First-principles data

AcPtI [#164] by r²SCAN+rVV10 → Pt 5d orbital occupancy per atom 9.0, DOS-weighted average of E − E$_{VBM}$ over occupied Pt 5d states -2.70 eV, Ac 6d orbital occupancy per atom 1.9, Ac 5f orbital occupancy per atom 0.4, DOS-weighted average of E − E$_{VBM}$ over occupied Ac 5f states -2.66 eV, I 5p orbital occupancy per atom 5.2
Cs3CeY2S6 [C2/m] by hybrid DFT (HSE06) → calculated band gap 2.78 eV
WSnS$_4$ [#12], 2D sheet, 1L by r²SCAN+D3(BJ) (remark: doubtful) → energy of cleavage 0.36 J/m2
distrontium cerium oxide [#55] by DFT (r2SCAN) → average Sr Bader charge 1.58 e, average Ce Bader charge 2.29 e, average O Bader charge -1.36 e
CaScO(AsO$_4$) [#15] by DFT (r2SCAN) → distance to the convex hull 24 meV per atom, cohesive energy (E$_{coh}$) 5.65 eV atom⁻¹, ρ$_{calc}$ 3.83 g cm⁻³
Mg5InGa [P4/mmm] by SCAN+rVV10 → volume per atom 22.0 Å³ per atom
NiIrSn$_2$ [#58] by DFT (r2SCAN) → bare plasma frequency ω$_{pl}$ 5.40 eV, Fermi-surface rms average of v$_F$ 6.97 ×10⁵ m/s, bulk resistivity × electron mean free path 12.3 ×10⁻¹⁶ Ω m², lowest Drude plasma frequency 4.10 eV, largest principal plasma frequency 6.01 eV, ρλ product along the best axis 10.2 ×10⁻¹⁶ Ω m²
lithium hexafluorostannate [#136] by DFT (r2SCAN) → heat capacity per unit mass at constant volume and 298 K 0.746 kJ/(kg K)
CaMg$_2$SbAs [#156] by r²SCANh → volume per atom 25.8 Å³ per atom
Mg2Y3CrS8 [R-3m], Br substituting for S (next to 1 Mg and 3 Y), 1 in 16 by PBEsol+DMFT → largest long-lived d-shell local moment in the paramagnetic state 3.945 μB, largest instantaneous d-shell moment m$_{inst}$ 4.052 μB
Zn4TeSe3 [R3m] by r²SCAN+rVV10 → thermal pressure slope ∂P$_{th}$/∂T along a at room temperature 1.4 MPa/K, b-axis thermal pressure coefficient at room temperature 1.4 MPa/K, c-axis thermal pressure coefficient at room temperature 1.4 MPa/K
P63mc AlN(10-10) on P42/mnm SnO2(100) by r²SCAN+rVV10 → work of separation per unit area 2.79 J/m2, minimum distance across the interface d$_{min}$ 1.82 angstrom, interfacial dipole -1.98 eV